First-principles data

YAl₂CNO (R3̄m), on the lattice of ScAl2CNO
functional: r2SCAN
lowest q = 0 optical phonon frequency ν_opt (minus sign if imaginary): 97.38 cm⁻¹

Sc3InN4 (I4/mmm), at 1.5 GPa
functional: PBEsol
lowest q = 0 optical phonon frequency ν_opt (minus sign if imaginary): 170.3 cm⁻¹
orientation-averaged phonon thermal conductivity at 300 K: 17.46 W m⁻¹ K⁻¹
lattice contribution to the thermal conductivity normal to the c axis at 300 K: 18.38 W m⁻¹ K⁻¹
κL along the c axis at 300 K: 15.62 W m⁻¹ K⁻¹
average lattice thermal conductivity of the isotopically pure crystal at 300 K: 17.48 W m⁻¹ K⁻¹